[DFT-r2SCAN] Ag2 Cd1 S3 Si1 Te1 [Cm, no. 8]: bulk modulus = 52 GPa
[PET-MAD-S 1.6+D3(BJ) (machine-learned potential)] Zn2CdTe3 [Cmc21]: bulk modulus = 46 GPa
[r2SCAN+rVV10] Pt2 Sc7 Te2 [Imm2, no. 44]: bulk modulus = 86 GPa
[r2SCAN+U] Mo1 Nb1 O4 [Cmmm, no. 65]: bulk modulus = 222 GPa
[DFT-PBEsol] W5Ta4 [C2/m]: bulk modulus = 269 GPa
[DFT-r2SCAN] Mg1 Mn1 O6 Pt1 [P-31c, no. 163]: bulk modulus = 202 GPa
[DFT-r2SCAN] CaLa2CoSn [P4/mmm]: bulk modulus = 48 GPa
[DFT-r2SCAN] samarium formate [R3m, no. 160]: bulk modulus = 88 GPa